DFT results

Task: estimate the DFT (r2SCAN) result for Mg2CuSi [#38].
Answer: 3d orbital population per Cu atom (occupied states) 9.8, Cu 3d-band center vs. EF (occupied states) -3.56 eV, 3p orbital population per Si atom (occupied states) 3.9 and Si 3p-band center vs. EF (occupied states) -3.20 eV

Task: estimate the DFT (r2SCAN) result for NiSb on a Ge(111) substrate.
Answer: specific interfacial energy 0.65 J/m2

Q: What does DFT (r2SCAN) give for Ti2Co2IrPtZn2 [#115]?
A: The modulus of rigidity (G) is 71.4 GPa, the Young's modulus is 191 GPa, the negative ratio of transverse to axial strain is 0.33, the calculated density is 11.2 g/cm³, the bulk modulus under hydrostatic loading is 191 GPa and the elastic anisotropy index Aᵁ is 2.0.

Q: What does r²SCAN + spin-orbit coupling give for hole-type charge carriers in rubidium carbonate (Rb2CO3) [#14] (remark: The holes are so heavy that they may hop rather than move in bands, which the calculation assumes)?
A: The maximum S²σ/τ at 300 K is 6.1 ×10¹⁰ W/(m K² s), the maximum S²σ/τ at 600 K is 5.3 ×10¹⁰ W/(m K² s) and the maximum S²σ/τ at 900 K is 4.1 ×10¹⁰ W/(m K² s).